| Crystal | Space group | Functional | n-type DOS effective mass [m_0] | Conduction-band effective DOS at room temperature [cm⁻³] | Splitting between the lowest and second-lowest conduction bands [eV] | mh* [m_0] | Hole DOS effective mass [m_0] | Valence band effective density of states Nv at room temperature [cm⁻³] |
|---|---|---|---|---|---|---|---|---|
| K2U3O8(TeO3)2 | P-1, #2 | DFT-r2SCAN | 24 | 2.9e+21 | 0.00 | 4.2 | 3.7 | 1.8e+20 |